Compound  Space group  Theory  Result
Pb3Zn3Se4Te2  P3m1  PBEsol  cell volume (12 atoms) 377.4 Å³
LaAuZnAs2  P3m1  r2SCAN+rVV10  cell volume 112.2 Å³; number of formula units Z 1; volume per atom 22.43 Å³
Au3AgCu2  P4/mmm  r2SCAN  cell volume (6 atoms) 92.90 Å³; volume per atom 15.48 Å³
Na2LiVH6  P2_1/c  r2SCAN  cell volume (Z = 2) 206.0 Å³; volume per atom 10.30 Å³